Computed values

CaPdZn₂ in Cmcm / r²SCAN / G-modulus: 20.7 GPa / tensile modulus: 55.8 GPa / Poisson ratio: 0.35 / volumetric mass density: 6.15 g cm⁻³ / bulk modulus B: 58.4 GPa / A_U: 0.86
α-quartz SiO2 in P3221, Al on Si's site next to a vacancy of O / PBE0 / binding energy for (Al_Si-V_O)¹⁺ from Al_Si¹⁻ + V_O²⁺ (positive = bound): 2.96 eV / binding energy for (Al_Si-V_O)¹⁻ from Al_Si¹⁻ + V_O⁰ (positive = bound): 0.09 eV